When TaMoO4 (I41md) is calculated with r²SCAN+U, the C_v(50 K) is 16.8 J/(mol K), the C_v(100 K) is 47.4 J/(mol K), the C_v(200 K) is 91.2 J/(mol K), the C_v(298 K) is 114.6 J/(mol K), the C_v(600 K) is 138.6 J/(mol K) and the C_v(1000 K) is 145.2 J/(mol K).
When BaAuAs (P63/mmc) is calculated with r²SCAN+rVV10, the C_v(50 K) is 42.0 J/(mol K), the C_v(100 K) is 62.4 J/(mol K), the C_v(200 K) is 71.1 J/(mol K), the C_v(298 K) is 73.2 J/(mol K), the C_v(600 K) is 74.4 J/(mol K) and the C_v(1000 K) is 74.7 J/(mol K).
We ran r²SCAN+rVV10 on Bi2Se6Sr3 (R-3m, rhombohedral) and found that its C_v(50 K) is 129 J/(mol K), its C_v(100 K) is 218 J/(mol K), its C_v(200 K) is 258 J/(mol K), its C_v(298 K) is 267 J/(mol K), its C_v(600 K) is 273 J/(mol K) and its C_v(1000 K) is 274 J/(mol K).
We ran r²SCAN+U on MgMn2O6Sn (R3, rhombohedral) and found that its C_v(50 K) is 17 J/(mol K), its C_v(100 K) is 62 J/(mol K), its C_v(200 K) is 145 J/(mol K), its C_v(298 K) is 189 J/(mol K), its C_v(600 K) is 232 J/(mol K) and its C_v(1000 K) is 243 J/(mol K).
We ran DFT-r2SCAN on BaTiIrO6 (P312) and found that its C_v(50 K) is 38.7 J/(mol K), its C_v(100 K) is 79.2 J/(mol K), its C_v(200 K) is 138.6 J/(mol K), its C_v(298 K) is 172.8 J/(mol K), its C_v(600 K) is 208.8 J/(mol K) and its C_v(1000 K) is 218.7 J/(mol K).
We ran r²SCAN+rVV10 on Na2CdTeS (P3m1) and found that its C_v(50 K) is 48.5 J/(mol K), its C_v(100 K) is 88.5 J/(mol K), its C_v(200 K) is 113.0 J/(mol K), its C_v(298 K) is 119.0 J/(mol K), its C_v(600 K) is 123.5 J/(mol K) and its C_v(1000 K) is 124.0 J/(mol K).
We ran DFT-r2SCAN on Na2SrP4O12 (P4/nbm) and found that its C_v(50 K) is 51 J/(mol K), its C_v(100 K) is 135 J/(mol K), its C_v(200 K) is 247 J/(mol K), its C_v(298 K) is 312 J/(mol K), its C_v(600 K) is 407 J/(mol K) and its C_v(1000 K) is 446 J/(mol K).
When Ba2HfO2S2 (I4/mmm, tetragonal) is calculated with DFT-r2SCAN, the C_v(50 K) is 44.8 J/(mol K), the C_v(100 K) is 94.5 J/(mol K), the C_v(200 K) is 140.7 J/(mol K), the C_v(298 K) is 156.8 J/(mol K), the C_v(600 K) is 170.1 J/(mol K) and the C_v(1000 K) is 172.9 J/(mol K).
When GdFe(CN)6·4H2O (Cmcm) is calculated with r²SCAN+rVV10, the C_v(50 K) is 78 J/(mol K), the C_v(100 K) is 177 J/(mol K), the C_v(200 K) is 317 J/(mol K), the C_v(298 K) is 390 J/(mol K), the C_v(600 K) is 484 J/(mol K) and the C_v(1000 K) is 541 J/(mol K).
We ran DFT-r2SCAN on BaSr2Si3O9 (P-1) and found that its C_v(50 K) is 54 J/(mol K), its C_v(100 K) is 122 J/(mol K), its C_v(200 K) is 208 J/(mol K), its C_v(298 K) is 261 J/(mol K), its C_v(600 K) is 332 J/(mol K) and its C_v(1000 K) is 357 J/(mol K).
When B2CrInO6 (R-3, rhombohedral) is calculated with r²SCAN+U, the C_v(50 K) is 12 J/(mol K), the C_v(100 K) is 48 J/(mol K), the C_v(200 K) is 112 J/(mol K), the C_v(298 K) is 152 J/(mol K), the C_v(600 K) is 210 J/(mol K) and the C_v(1000 K) is 233 J/(mol K).
When BaIn2P2 (P6_3/mmc, hexagonal) is calculated with r²SCAN+rVV10, the C_v(50 K) is 44.5 J/(mol K), the C_v(100 K) is 80.5 J/(mol K), the C_v(200 K) is 109.0 J/(mol K), the C_v(298 K) is 117.0 J/(mol K), the C_v(600 K) is 122.5 J/(mol K) and the C_v(1000 K) is 124.0 J/(mol K).
We ran DFT-r2SCAN on Fe2OS2Sr (Pmmn, orthorhombic) and found that its C_v(50 K) is 33.0 J/(mol K), its C_v(100 K) is 76.2 J/(mol K), its C_v(200 K) is 117.6 J/(mol K), its C_v(298 K) is 132.6 J/(mol K), its C_v(600 K) is 144.6 J/(mol K) and its C_v(1000 K) is 147.6 J/(mol K).
We ran r²SCAN+rVV10 on BaBi2F12 (P-1) and found that its C_v(50 K) is 92 J/(mol K), its C_v(100 K) is 183 J/(mol K), its C_v(200 K) is 276 J/(mol K), its C_v(298 K) is 318 J/(mol K), its C_v(600 K) is 357 J/(mol K) and its C_v(1000 K) is 368 J/(mol K).
We ran DFT-r2SCAN on Ta2Ir2GaSb (I-42d) and found that its C_v(50 K) is 40.2 J/(mol K), its C_v(100 K) is 98.4 J/(mol K), its C_v(200 K) is 133.8 J/(mol K), its C_v(298 K) is 142.2 J/(mol K), its C_v(600 K) is 147.6 J/(mol K) and its C_v(1000 K) is 148.8 J/(mol K).
When O12SbSc6 (R-3, rhombohedral) is calculated with DFT-r2SCAN, the C_v(50 K) is 38 J/(mol K), the C_v(100 K) is 133 J/(mol K), the C_v(200 K) is 289 J/(mol K), the C_v(298 K) is 367 J/(mol K), the C_v(600 K) is 443 J/(mol K) and the C_v(1000 K) is 462 J/(mol K).
When CaBiO2Cl (P21/m) is calculated with DFT-r2SCAN, the C_v(50 K) is 29.5 J/(mol K), the C_v(100 K) is 60.5 J/(mol K), the C_v(200 K) is 93.5 J/(mol K), the C_v(298 K) is 107.5 J/(mol K), the C_v(600 K) is 119.5 J/(mol K) and the C_v(1000 K) is 123.0 J/(mol K).
We ran DFT-r2SCAN on BaNd2O4 (Pnma, orthorhombic) and found that its C_v(50 K) is 37.1 J/(mol K), its C_v(100 K) is 81.9 J/(mol K), its C_v(200 K) is 132.3 J/(mol K), its C_v(298 K) is 151.9 J/(mol K), its C_v(600 K) is 168.0 J/(mol K) and its C_v(1000 K) is 172.2 J/(mol K).
We ran DFT-r2SCAN on C2CoSc (P4/nmm, tetragonal) and found that its C_v(50 K) is 4.8 J/(mol K), its C_v(100 K) is 23.2 J/(mol K), its C_v(200 K) is 54.8 J/(mol K), its C_v(298 K) is 71.6 J/(mol K), its C_v(600 K) is 90.0 J/(mol K) and its C_v(1000 K) is 96.0 J/(mol K).
When LaS3Y (Pnma, orthorhombic) is calculated with DFT-r2SCAN, the C_v(50 K) is 29.5 J/(mol K), the C_v(100 K) is 72.5 J/(mol K), the C_v(200 K) is 106.5 J/(mol K), the C_v(298 K) is 116.0 J/(mol K), the C_v(600 K) is 122.5 J/(mol K) and the C_v(1000 K) is 124.0 J/(mol K).
We ran DFT-r2SCAN on Ba3Ge2B6O16 (P-1) and found that its C_v(50 K) is 78 J/(mol K), its C_v(100 K) is 173 J/(mol K), its C_v(200 K) is 310 J/(mol K), its C_v(298 K) is 410 J/(mol K), its C_v(600 K) is 567 J/(mol K) and its C_v(1000 K) is 629 J/(mol K).
We ran DFT-r2SCAN on Ba3O9Ru2Sr (P-3m1, trigonal) and found that its C_v(50 K) is 78 J/(mol K), its C_v(100 K) is 164 J/(mol K), its C_v(200 K) is 261 J/(mol K), its C_v(298 K) is 308 J/(mol K), its C_v(600 K) is 354 J/(mol K) and its C_v(1000 K) is 366 J/(mol K).
When Mg2FeTeO6 (P1) is calculated with r²SCAN+U, the C_v(50 K) is 16 J/(mol K), the C_v(100 K) is 60 J/(mol K), the C_v(200 K) is 140 J/(mol K), the C_v(298 K) is 184 J/(mol K), the C_v(600 K) is 229 J/(mol K) and the C_v(1000 K) is 242 J/(mol K).
We ran DFT-r2SCAN on AgAsHgS3 (Cc, monoclinic) and found that its C_v(50 K) is 60.0 J/(mol K), its C_v(100 K) is 96.0 J/(mol K), its C_v(200 K) is 129.0 J/(mol K), its C_v(298 K) is 139.2 J/(mol K), its C_v(600 K) is 147.0 J/(mol K) and its C_v(1000 K) is 148.8 J/(mol K).
When CdCu2S2SiTe2 (Fmm2, orthorhombic) is calculated with DFT-r2SCAN, the C_v(50 K) is 71.2 J/(mol K), the C_v(100 K) is 126.4 J/(mol K), the C_v(200 K) is 170.4 J/(mol K), the C_v(298 K) is 184.8 J/(mol K), the C_v(600 K) is 195.2 J/(mol K) and the C_v(1000 K) is 198.4 J/(mol K).
We ran DFT-r2SCAN on Ge3NiP4 (I-42m, tetragonal) and found that its C_v(50 K) is 32.8 J/(mol K), its C_v(100 K) is 84.0 J/(mol K), its C_v(200 K) is 148.0 J/(mol K), its C_v(298 K) is 172.8 J/(mol K), its C_v(600 K) is 192.0 J/(mol K) and its C_v(1000 K) is 196.8 J/(mol K).
We ran DFT-r2SCAN on K2Mg(SO4)2·6H2O (P21/c) and found that its C_v(50 K) is 96 J/(mol K), its C_v(100 K) is 195 J/(mol K), its C_v(200 K) is 322 J/(mol K), its C_v(298 K) is 409 J/(mol K), its C_v(600 K) is 558 J/(mol K) and its C_v(1000 K) is 639 J/(mol K). Measurements on it find a heat capacity of 106 cal/(mol K) for K2Mg(SO4)2(H2O)6 (292 to 323 K).
When C10H8MnN6O4S2 (P-1) is calculated with r²SCAN+rVV10, the C_v(50 K) is 87 J/(mol K), the C_v(100 K) is 164 J/(mol K), the C_v(200 K) is 273 J/(mol K), the C_v(298 K) is 360 J/(mol K), the C_v(600 K) is 536 J/(mol K) and the C_v(1000 K) is 642 J/(mol K).
We ran DFT-r2SCAN on Li3MnN3Sr (R-3, rhombohedral) and found that its C_v(50 K) is 15.2 J/(mol K), its C_v(100 K) is 51.2 J/(mol K), its C_v(200 K) is 114.4 J/(mol K), its C_v(298 K) is 148.0 J/(mol K), its C_v(600 K) is 183.2 J/(mol K) and its C_v(1000 K) is 193.6 J/(mol K).
When SnSi2As4 (P-42m) is calculated with DFT-r2SCAN, the C_v(50 K) is 49.0 J/(mol K), the C_v(100 K) is 98.0 J/(mol K), the C_v(200 K) is 143.5 J/(mol K), the C_v(298 K) is 158.9 J/(mol K), the C_v(600 K) is 170.1 J/(mol K) and the C_v(1000 K) is 172.9 J/(mol K).
When F5SbTl2 (Cmcm, orthorhombic) is calculated with r²SCAN+rVV10, the C_v(50 K) is 84.8 J/(mol K), the C_v(100 K) is 128.0 J/(mol K), the C_v(200 K) is 168.0 J/(mol K), the C_v(298 K) is 183.2 J/(mol K), the C_v(600 K) is 195.2 J/(mol K) and the C_v(1000 K) is 197.6 J/(mol K).
When AsCoS (Pmn2_1, orthorhombic) is calculated with DFT-r2SCAN, the C_v(50 K) is 6.3 J/(mol K), the C_v(100 K) is 27.6 J/(mol K), the C_v(200 K) is 54.9 J/(mol K), the C_v(298 K) is 64.8 J/(mol K), the C_v(600 K) is 72.0 J/(mol K) and the C_v(1000 K) is 73.8 J/(mol K). Experiment gives AsCoS (Pca21) a heat capacity of 68.7 J/(mol K) (283 to 373 K, mean over range).